Computed values

compound; symmetry; case; theory; result
Li3Sc3RhO8 (lithium scandium rhodium oxide); #166; -; r2SCAN; "convex hull distance ΔE_hull 74 meV/atom; E_coh 5.71 eV/atom; ρ 4.03 g/cm3"
LaCuBN; #129; -; r2SCAN; "ε1 at 633 nm -2.9; ε2 at 633 nm 3.5"
intermetallic Hf3Cu2; #139; -; r2SCAN; compression modulus 125 GPa
SrGa4O7(100) (C2/c)/MoS2(0001) (P6_3/mmc) heterojunction; -; -; r2SCAN+rVV10 with HSE06 band edges; "valence band discontinuity ΔEv (positive if higher in SrGa4O7) -1.95 eV; conduction band discontinuity ΔEc (positive if higher in SrGa4O7) 0.980 eV"
intermetallic YAgAl; #157; Mg substitutional on Ag (next to 6 Al and 3 Y), 1 out of 9; optPBE-vdW; DOS within ~0.4 eV of EF 0.592 states/eV per atom
MgPNS2; I41cd; -; r2SCAN+rVV10; net spin moment 0.0 μ_B/atom
CoNi2Rh9; P4/mmm; -; r2SCAN; "PDOS(EF) of cobalt 3d orbitals per eV per atom of Co 0.67; PDOS(EF) of nickel 3d orbitals per eV per atom of Ni 0.68; PDOS(EF) of rhodium 4d orbitals per eV per atom of Rh 0.88"
MgCd2S3 (magnesium cadmium sulfide); #71; Se substitutional on S (site 2 of 2), 1 out of 15; r2SCAN; "computed largest spacing between adjacent energy levels near the Fermi level 1.069 eV; computed gap between the highest occupied and lowest unoccupied levels 1.069 eV"